We ran r²SCAN, from the elastic constants on Li$_2$BaMg(PO$_4$)$_2$ (P$\bar{3}$, trigonal) and found that its polycrystalline P-wave velocity V$_P$ is 6.76 km s⁻¹, its polycrystalline transverse sound velocity is 3.96 km s⁻¹ and its Debye temperature (T$_D$) derived from the elastic tensor is 584 K.